{"formula": "AgCs₂Cl₄", "sg": "P4/mmm, no. 123", "xc": "HSE06 hybrid DFT", "volume of the unit cell [Å³]": 280.2, "number of atoms in the cell": 7, "volume per atom [Å³]": 40.03}